Computed values

crystal & space group & functional & remark & result \\
\hline
hexagonal SnSi₂ & P6/mmm & GFN1-xTB (tight binding) & doubtful: it relaxed to a cell whose proportions differ from the given one's by over 8% & conventional cell volume 51.30 Å³; number of formula units Z 1 \\
KRbNaInF6 & F-43m & PET-MAD-S 1.6 (machine-learned potential) & - & cell volume 634.9 Å³; number of atoms in the cell 40 \\